DFT results

## Zr4ON [I41md, No. 109], (101)-oriented surface, O termination above Zr
r²SCAN results
work function: 3.4 eV

## eta2-AlCu [C2/m, No. 12], (31-3)-oriented surface
GGA-PBEsol results
work function: 4.6 eV